First-principles data

* Li3NbO4 (space group Pmmn): DFT-LDA unit cell volume (Z = 2) 159.5 Å³, volume per atom 9.970 Å³
* SnZrBa2O6 (space group #225): PET-OMAD-S (machine-learned potential) unit cell volume (40 atoms) 572.3 Å³